Calculated properties

DFT (r2SCAN) run on CuIrCo2Zr8 in C222, No. 21 finished: T_Curie = 137 K, magnetic transition temperature (MFA) = 220 K, width of the magnon spectrum = 230 meV
DFT (r2SCAN) run on InFe2Ba3O9 in P-3m1, No. 164 finished: T_Curie = 394 K, magnetic transition temperature (MFA) = 532 K, Curie-Weiss temperature θCW = 532 K, width of the magnon spectrum = 137 meV
DFT (r2SCAN) run on V2Ti3As3 in P63/mcm, No. 193 finished: T_Curie = 53 K, magnetic transition temperature (MFA) = 62 K, Curie-Weiss temperature θCW = 62 K, width of the magnon spectrum = 282 meV
DFT (r2SCAN) run on Ti2W2Mn in I4/mmm finished: T_Curie = 736 K, magnetic transition temperature (MFA) = 1010 K, Curie-Weiss temperature θCW = 1010 K, width of the magnon spectrum = 431 meV
DFT (r2SCAN) run on Ga2Sc3Y in Pmc21, No. 26 finished: T_Curie = 311 K, magnetic transition temperature (MFA) = 376 K, Curie-Weiss temperature θCW = 372 K, width of the magnon spectrum = 237 meV
DFT (r2SCAN) run on Rh4Ag3CaO12 in Im-3, No. 204 finished: T_Curie = 23 K, magnetic transition temperature (MFA) = 34 K, Curie-Weiss temperature θCW = 34 K, width of the magnon spectrum = 180 meV
r²SCAN+rVV10 run on Cr2MgTe4 in Fd-3m, No. 227 finished: T_Curie = 176 K, magnetic transition temperature (MFA) = 340 K, Curie-Weiss temperature θCW = 340 K, width of the magnon spectrum = 94 meV
DFT (r2SCAN) run on Ba2LaHfO6 in C2/m finished: T_Curie = 119 K, magnetic transition temperature (MFA) = 158 K, Curie-Weiss temperature θCW = 158 K, width of the magnon spectrum = 716 meV
r²SCAN+U run on TaCrGaO6 in P42nm, No. 102 finished: T_Curie = 14 K, magnetic transition temperature (MFA) = 19 K, Curie-Weiss temperature θCW = 19 K, width of the magnon spectrum = 9.3 meV, magnon stiffness = 22 meV Å², exchange stiffness coefficient = 0.19 pJ/m
DFT (r2SCAN) run on In3La10Te3 in P-62m, No. 189 finished: T_Curie = 45 K, magnetic transition temperature (MFA) = 101 K, Curie-Weiss temperature θCW = 73 K, width of the magnon spectrum = 241 meV
DFT (r2SCAN) run on Ti10Sn3Sb3 in P-62m finished: T_Curie = 70 K, magnetic transition temperature (MFA) = 101 K, Curie-Weiss temperature θCW = 101 K, width of the magnon spectrum = 106 meV
DFT (r2SCAN) run on RhPt3Ba2O12 in R-3m, No. 166 finished: T_Curie = 200 K, magnetic transition temperature (MFA) = 321 K, Curie-Weiss temperature θCW = 239 K, width of the magnon spectrum = 272 meV
DFT (r2SCAN) run on OsRb2Cs3O6 in C2/m, No. 12 finished: T_Curie = 21 K, magnetic transition temperature (MFA) = 30 K, Curie-Weiss temperature θCW = 30 K, width of the magnon spectrum = 35 meV, magnon stiffness = 87 meV Å², exchange stiffness coefficient = 0.14 pJ/m
DFT (r2SCAN) run on CrNaSe2 in R-3m, No. 166 finished: T_Curie = 78 K, magnetic transition temperature (MFA) = 232 K, Curie-Weiss temperature θCW = 232 K, width of the magnon spectrum = 64 meV [experiment: Curie-Weiss temperature = 130 K]
r²SCAN+U run on FeAc3O6 in Cmc21, No. 36 finished: T_Curie = 8.2 K, magnetic transition temperature (MFA) = 13 K, Curie-Weiss temperature θCW = 13 K, width of the magnon spectrum = 2.4 meV, magnon stiffness = 5.6 meV Å², exchange stiffness coefficient = 0.06 pJ/m